Calculated properties

YNiAl2 in Cmcm; r2SCAN; unit-cell volume: 283.7 Å³; number of atoms in the cell: 16
Ta3Mo3C4Si2 in P-3m1; SevenNet-l3i5 (machine-learned potential); cell volume V: 151.9 Å³; number of formula units Z: 1; volume per atom: 12.66 Å³
MgTiCdGa in Pmmm; r2SCAN; cell volume V (Z = 1): 71.00 Å³
HfTi2S3 in P-62c; HSE06; volume of the conventional unit cell: 185.4 Å³; number of atoms in the cell: 12; volume per atom: 15.45 Å³
ordered Ga0.25In0.75N in P3m1; revPBE; unit cell volume: 125.0 Å³; number of atoms in the cell: 8; volume per atom: 15.63 Å³
CsH2As in C2; r2SCAN; unit cell volume: 191.9 Å³; number of formula units Z: 2; volume per atom: 23.99 Å³
InGaSc2N4 in P3m1; r2SCAN; unit cell volume: 111.3 Å³; number of formula units Z: 1
ordered Ge1.75Si0.25C in P3m1; PBEsol; unit cell volume: 178.6 Å³; number of atoms in the cell: 12; volume per atom: 14.88 Å³
MnTi3N4 in P4/mmm; r2SCAN; conventional cell volume (8 atoms): 75.84 Å³
Cd2SnSiAsSb3 in P1; PBEsol; unit cell volume: 242.5 Å³; number of formula units Z: 1
CdSe in Fm-3m; r2SCAN; unit cell volume (Z = 4): 183.3 Å³
Zr3Ti3GeSi2 in P-62m; r2SCAN; unit-cell volume: 160.0 Å³; number of formula units Z: 1